At the r²SCAN+U level, Ba2FeInO6 [P4/mmm, no. 123] shows an electrons per atom (filled shells, Ba 5p) of 5.9, a band centre from the Fermi level (filled shells, Ba 5p) of -10.18 eV, an electrons per atom (filled shells, Fe 3d) of 5.7, a band centre from the Fermi level (filled shells, Fe 3d) of -5.51 eV, an electrons per atom (filled shells, In 5s) of 0.5 and a band centre from the Fermi level (filled shells, In 5s) of -5.31 eV.
At the r²SCAN+rVV10 level, La4As3Se [P2/c, no. 13] shows an electrons per atom (filled shells, La 5d) of 1.9, an electrons per atom (filled shells, La 4f) of 0.2, a band centre from the Fermi level (filled shells, La 4f) of -2.17 eV, an electrons per atom (filled shells, As 4s) of 1.5, a band centre from the Fermi level (filled shells, As 4s) of -10.36 eV and an electrons per atom (filled shells, As 4p) of 3.8.
At the r²SCAN+rVV10 level, CH6MnN10 [P21/c, no. 14] shows an electrons per atom (filled shells, H 1s) of 0.5 and a band centre from the valence band top (filled shells, H 1s) of -7.12 eV.
At the r2SCAN level, CaYCuZn [P4mm, no. 99] shows an electrons per atom (filled shells, Y 4d) of 2.6, a band centre from the Fermi level (filled shells, Y 4d) of -1.82 eV, an electrons per atom (filled shells, Cu 3d) of 9.8, a band centre from the Fermi level (filled shells, Cu 3d) of -3.00 eV, an electrons per atom (filled shells, Zn 3d) of 10 and a band centre from the Fermi level (filled shells, Zn 3d) of -7.23 eV.
According to r2SCAN, Na3YbTa4O12 [Pm, no. 6] has an electrons per atom (filled shells, Yb 5d) of 0.8, a band centre from the Fermi level (filled shells, Yb 5d) of -6.63 eV, an electrons per atom (filled shells, Yb 4f) of 13.7, a band centre from the Fermi level (filled shells, Yb 4f) of -0.40 eV, an electrons per atom (filled shells, Ta 5d) of 2.5 and a band centre from the Fermi level (filled shells, Ta 5d) of -7.10 eV.
According to r2SCAN, SrCdInGa2 [I-4m2, no. 119] has an electrons per atom (filled shells, Ga 4s) of 1.2, a band centre from the Fermi level (filled shells, Ga 4s) of -6.70 eV, an electrons per atom (filled shells, Ga 4p) of 2.8 and a band centre from the Fermi level (filled shells, Ga 4p) of -2.70 eV.
At the r²SCAN+rVV10 level, C14H18N2O [P-1, no. 2] shows an electrons per atom (filled shells, C 2p) of 2.9, a band centre from the valence band top (filled shells, C 2p) of -4.99 eV, an electrons per atom (filled shells, H 1s) of 0.7, a band centre from the valence band top (filled shells, H 1s) of -5.61 eV, an electrons per atom (filled shells, O 2p) of 4.7 and a band centre from the valence band top (filled shells, O 2p) of -3.50 eV.
According to r2SCAN, double perovskite Sr2AlTaO6 [Fm-3m, no. 225] has an electrons per atom (filled shells, Al 3p) of 0.7, a band centre from the valence band top (filled shells, Al 3p) of -4.14 eV, an electrons per atom (filled shells, Ta 5d) of 2.5, a band centre from the valence band top (filled shells, Ta 5d) of -3.85 eV, an electrons per atom (filled shells, O 2p) of 5.1 and a band centre from the valence band top (filled shells, O 2p) of -2.35 eV.
According to r2SCAN, Na2Y2B2TeO10 [P21/c] has an electrons per atom (filled shells, Te 5p) of 1.3, a band centre from the valence band top (filled shells, Te 5p) of -5.45 eV, an electrons per atom (filled shells, O 2p) of 5.0 and a band centre from the valence band top (filled shells, O 2p) of -2.28 eV.
At the r²SCAN+rVV10 level, Ba2Sr3LaTe6 [C2/m, no. 12] shows an electrons per atom (filled shells, Ba 5p) of 6.0, a band centre from the Fermi level (filled shells, Ba 5p) of -14.64 eV, an electrons per atom (filled shells, La 5d) of 2.0, an electrons per atom (filled shells, La 4f) of 0.2, a band centre from the Fermi level (filled shells, La 4f) of -2.85 eV and an electrons per atom (filled shells, Te 5s) of 1.8.
At the r2SCAN level, Zr5Ga2Ge [I4/mcm, no. 140] shows an electrons per atom (filled shells, Ge 4s) of 1.4, a band centre from the Fermi level (filled shells, Ge 4s) of -8.85 eV, an electrons per atom (filled shells, Ge 4p) of 3.2 and a band centre from the Fermi level (filled shells, Ge 4p) of -2.72 eV.
According to r2SCAN, La6Co2In [Immm, no. 71] has an electrons per atom (filled shells, La 5d) of 2.3, a band centre from the Fermi level (filled shells, La 5d) of -1.37 eV, an electrons per atom (filled shells, La 4f) of 0.2, a band centre from the Fermi level (filled shells, La 4f) of -1.16 eV, an electrons per atom (filled shells, Co 3d) of 7.9 and a band centre from the Fermi level (filled shells, Co 3d) of -1.54 eV.
According to r2SCAN, CaPdSn4 [P21/m] has an electrons per atom (filled shells, Pd 4d) of 9.3, a band centre from the Fermi level (filled shells, Pd 4d) of -3.83 eV, an electrons per atom (filled shells, Sn 5s) of 1.6, a band centre from the Fermi level (filled shells, Sn 5s) of -7.20 eV, an electrons per atom (filled shells, Sn 5p) of 2.7 and a band centre from the Fermi level (filled shells, Sn 5p) of -3.25 eV.
At the r²SCAN+rVV10 level, Mn2CrTiTe6 [R3] shows an electrons per atom (filled shells, Mn 3d) of 5.4, a band centre from the Fermi level (filled shells, Mn 3d) of -3.62 eV, an electrons per atom (filled shells, Cr 3d) of 4.9, a band centre from the Fermi level (filled shells, Cr 3d) of -2.29 eV, an electrons per atom (filled shells, Ti 3d) of 2.8 and a band centre from the Fermi level (filled shells, Ti 3d) of -2.05 eV.
According to r²SCAN+rVV10, Tl3CrSe3 [P21/m] has an electrons per atom (filled shells, Tl 6s) of 1.8, a band centre from the valence band top (filled shells, Tl 6s) of -5.32 eV, an electrons per atom (filled shells, Tl 6p) of 1.1, an electrons per atom (filled shells, Cr 3d) of 4.7, a band centre from the valence band top (filled shells, Cr 3d) of -2.45 eV and an electrons per atom (filled shells, Se 4p) of 4.6.
At the r2SCAN level, AgAu3InGa [P21/m, no. 11] shows an electrons per atom (filled shells, Ag 4d) of 9.8, a band centre from the Fermi level (filled shells, Ag 4d) of -5.19 eV, an electrons per atom (filled shells, Au 5d) of 9.7, a band centre from the Fermi level (filled shells, Au 5d) of -4.83 eV, an electrons per atom (filled shells, In 5s) of 1.4 and a band centre from the Fermi level (filled shells, In 5s) of -5.82 eV.
At the r2SCAN level, KBiTe2O8 [C2/c, no. 15] shows an electrons per atom (filled shells, K 3p) of 6.0, a band centre from the valence band top (filled shells, K 3p) of -11.35 eV, an electrons per atom (filled shells, Bi 6s) of 1.8, a band centre from the valence band top (filled shells, Bi 6s) of -7.51 eV, an electrons per atom (filled shells, Bi 6p) of 1.2 and a band centre from the valence band top (filled shells, Bi 6p) of -4.02 eV.
At the r2SCAN level, HfZrPd2Au2In2 [P-4m2, no. 115] shows an electrons per atom (filled shells, Hf 5d) of 3.0, a band centre from the Fermi level (filled shells, Hf 5d) of -2.95 eV, an electrons per atom (filled shells, Zr 4d) of 3.0, a band centre from the Fermi level (filled shells, Zr 4d) of -2.59 eV, an electrons per atom (filled shells, Pd 4d) of 9.3 and a band centre from the Fermi level (filled shells, Pd 4d) of -3.29 eV.
According to r²SCAN+rVV10, CdSbAt [P21/m] has an electrons per atom (filled shells, At 6p) of 5.5 and a band centre from the valence band top (filled shells, At 6p) of -2.37 eV.
According to r2SCAN, Na2OsF6 [P-31m, no. 162] has an electrons per atom (filled shells, Os 5d) of 5.4, a band centre from the valence band top (filled shells, Os 5d) of -4.06 eV, an electrons per atom (filled shells, F 2p) of 5.6 and a band centre from the valence band top (filled shells, F 2p) of -5.72 eV.
According to r2SCAN, CaNiRhP2 [I-4m2] has an electrons per atom (filled shells, Ni 3d) of 8.9, a band centre from the Fermi level (filled shells, Ni 3d) of -2.38 eV, an electrons per atom (filled shells, Rh 4d) of 8.5, a band centre from the Fermi level (filled shells, Rh 4d) of -3.45 eV, an electrons per atom (filled shells, P 3p) of 3.8 and a band centre from the Fermi level (filled shells, P 3p) of -5.00 eV.
At the r2SCAN level, SrAg3Ga2 [C2/m] shows an electrons per atom (filled shells, Ag 4d) of 9.8, a band centre from the Fermi level (filled shells, Ag 4d) of -5.06 eV, an electrons per atom (filled shells, Ga 4s) of 1.5, a band centre from the Fermi level (filled shells, Ga 4s) of -6.39 eV, an electrons per atom (filled shells, Ga 4p) of 2.7 and a band centre from the Fermi level (filled shells, Ga 4p) of -2.38 eV.
According to r2SCAN, SrNiPtSi2 [I-4m2] has an electrons per atom (filled shells, Ni 3d) of 8.9, a band centre from the Fermi level (filled shells, Ni 3d) of -2.08 eV, an electrons per atom (filled shells, Pt 5d) of 9.0, a band centre from the Fermi level (filled shells, Pt 5d) of -4.44 eV, an electrons per atom (filled shells, Si 3p) of 3.2 and a band centre from the Fermi level (filled shells, Si 3p) of -3.55 eV.
According to r²SCAN+rVV10, Rb2PdI3F [Amm2, no. 38] has an electrons per atom (filled shells, Rb 4p) of 6.0, a band centre from the valence band top (filled shells, Rb 4p) of -10.29 eV, an electrons per atom (filled shells, Pd 4d) of 9.0, a band centre from the valence band top (filled shells, Pd 4d) of -1.82 eV, an electrons per atom (filled shells, I 5p) of 5.4 and a band centre from the valence band top (filled shells, I 5p) of -1.82 eV.
According to r2SCAN, MnPd8Cu2 [C2/m, no. 12] has an electrons per atom (filled shells, Mn 3d) of 5.4, a band centre from the Fermi level (filled shells, Mn 3d) of -2.87 eV, an electrons per atom (filled shells, Pd 4d) of 9.4, a band centre from the Fermi level (filled shells, Pd 4d) of -2.58 eV, an electrons per atom (filled shells, Cu 3d) of 9.8 and a band centre from the Fermi level (filled shells, Cu 3d) of -2.02 eV.
According to r2SCAN, ScZr2InN [P4/mmm] has an electrons per atom (filled shells, In 5p) of 2.6, a band centre from the Fermi level (filled shells, In 5p) of -2.60 eV, an electrons per atom (filled shells, N 2p) of 4.1 and a band centre from the Fermi level (filled shells, N 2p) of -5.05 eV.
At the r²SCAN+rVV10 level, Rb2ZnTe2 [Ibam, no. 72] shows an electrons per atom (filled shells, Te 5p) of 5.2 and a band centre from the valence band top (filled shells, Te 5p) of -1.14 eV.
According to r²SCAN+rVV10, C8H16HgN6S2 [C2/c] has an electrons per atom (filled shells, Hg 5d) of 9.8, a band centre from the valence band top (filled shells, Hg 5d) of -6.43 eV, an electrons per atom (filled shells, C 2p) of 2.7, a band centre from the valence band top (filled shells, C 2p) of -4.90 eV, an electrons per atom (filled shells, N 2p) of 3.5 and a band centre from the valence band top (filled shells, N 2p) of -4.45 eV.
According to r2SCAN, Hf2Pt9Bi [P4/mmm, no. 123] has an electrons per atom (filled shells, Hf 5d) of 2.8, a band centre from the Fermi level (filled shells, Hf 5d) of -4.39 eV, an electrons per atom (filled shells, Pt 5d) of 9.0, a band centre from the Fermi level (filled shells, Pt 5d) of -3.87 eV, an electrons per atom (filled shells, Bi 6s) of 1.8 and a band centre from the Fermi level (filled shells, Bi 6s) of -11.79 eV.
According to r2SCAN, Y3Ni8Zn [R3m, no. 160] has an electrons per atom (filled shells, Y 4d) of 2.5, a band centre from the Fermi level (filled shells, Y 4d) of -2.65 eV, an electrons per atom (filled shells, Ni 3d) of 8.9, a band centre from the Fermi level (filled shells, Ni 3d) of -1.86 eV, an electrons per atom (filled shells, Zn 3d) of 10 and a band centre from the Fermi level (filled shells, Zn 3d) of -7.39 eV.
At the r2SCAN level, LaPd4In2Ga [R-3m, no. 166] shows an electrons per atom (filled shells, La 5d) of 1.9, a band centre from the Fermi level (filled shells, La 5d) of -2.02 eV, an electrons per atom (filled shells, La 4f) of 0.1, a band centre from the Fermi level (filled shells, La 4f) of -1.82 eV, an electrons per atom (filled shells, Pd 4d) of 9.3 and a band centre from the Fermi level (filled shells, Pd 4d) of -3.27 eV.
According to r²SCAN+rVV10, C9H12N6OS [P-1, no. 2] has an electrons per atom (filled shells, N 2p) of 3.7, a band centre from the valence band top (filled shells, N 2p) of -5.29 eV, an electrons per atom (filled shells, S 3p) of 4.0 and a band centre from the valence band top (filled shells, S 3p) of -3.24 eV.